formula  space group  case  functional  remark  result
PtGeSe  No. 29  point defect F(Se)  r²SCAN with HSE06 band edges  further charges may be stable  (0/+) defect level above the top of the valence band 0.85 eV; (0/+) defect level below the bottom of the conduction band 0.01 eV
Ti3Ta  No. 25  -  r²SCAN  -  V_zz at the Ta nucleus 9.40 ×10²¹ V/m²; EFG asymmetry parameter η at the Ta site 0.26; magnitude of e²qQ/h at the Ta site 721 MHz; max. NQR freq. (Ta) 153 MHz